r2SCAN+rVV10 gives Cs3SbS3 (P213) an elastic shear modulus of 6.2 GPa, an E of 16.4 GPa, a negative ratio of transverse to axial strain of 0.32, a mass density of 3.84 g/cm³, a hydrostatic bulk modulus of 15.0 GPa and a universal anisotropy of 0.04.
r2SCAN+rVV10 predicts that Sr2CaSnTe4 (P2/m) has an elastic shear modulus of 24.1 GPa, an E of 60.2 GPa, a negative ratio of transverse to axial strain of 0.25, a mass density of 5.05 g/cm³, a hydrostatic bulk modulus of 39.9 GPa and a universal anisotropy of 1.4.
r2SCAN+rVV10 predicts that tetragonal K2HgSnSe4 (I-42m, #121) has an elastic shear modulus of 15 GPa and an E of 38 GPa.
r2SCAN meta-GGA gives hexagonal Hf3Co2Au3 (P-62m, #189) an elastic shear modulus of 73.1 GPa, an E of 191 GPa, a negative ratio of transverse to axial strain of 0.30, a mass density of 15.3 g/cm³, a hydrostatic bulk modulus of 160 GPa and a universal anisotropy of 0.05.
r2SCAN meta-GGA predicts that monoclinic Pd4Pt2Au3 (C2/m, #12) has an elastic shear modulus of 45.7 GPa, an E of 127 GPa, a negative ratio of transverse to axial strain of 0.39, a mass density of 16.4 g/cm³, a hydrostatic bulk modulus of 191 GPa and a universal anisotropy of 1.7.
r2SCAN meta-GGA gives tetragonal Ta5VW2 (I4/mmm, #139) an elastic shear modulus of 64.8 GPa, an E of 176 GPa, a negative ratio of transverse to axial strain of 0.36, a mass density of 16.2 g/cm³, a hydrostatic bulk modulus of 212 GPa and a universal anisotropy of 0.07.
r2SCAN meta-GGA predicts that tetragonal Ta4Cr3Mn (P4/mmm, #123) has an elastic shear modulus of 97.2 GPa, an E of 254 GPa, a negative ratio of transverse to axial strain of 0.31, a mass density of 13.2 g/cm³, a hydrostatic bulk modulus of 218 GPa and a universal anisotropy of 0.32.
r2SCAN meta-GGA predicts that tetragonal Ca6MgGa (I4/mmm, #139) has an elastic shear modulus of 15.3 GPa, an E of 37.6 GPa, a negative ratio of transverse to axial strain of 0.23, a mass density of 1.99 g/cm³, a hydrostatic bulk modulus of 23.0 GPa and a universal anisotropy of 1.1.
r2SCAN meta-GGA predicts that tetragonal Sc2CuGa8 (P4/mmm, #123) has an elastic shear modulus of 36.8 GPa, an E of 96.6 GPa, a negative ratio of transverse to axial strain of 0.31, a mass density of 6.42 g/cm³, a hydrostatic bulk modulus of 84.9 GPa and a universal anisotropy of 0.17.
r2SCAN+rVV10 gives triclinic C5H7N3OS2 (P-1, #2) an elastic shear modulus of 8.2 GPa, an E of 21.0 GPa, a negative ratio of transverse to axial strain of 0.28, a mass density of 1.71 g/cm³, a hydrostatic bulk modulus of 14.3 GPa and a universal anisotropy of 3.6.
r2SCAN+rVV10 gives Li2HfSe2S (Immm) an elastic shear modulus of 36 GPa and an E of 87 GPa.
r2SCAN meta-GGA gives tetragonal Hf2PdAu3 (P4mm, #99) an elastic shear modulus of 65.9 GPa, an E of 176 GPa, a negative ratio of transverse to axial strain of 0.33, a mass density of 16.3 g/cm³, a hydrostatic bulk modulus of 175 GPa and a universal anisotropy of 1.8.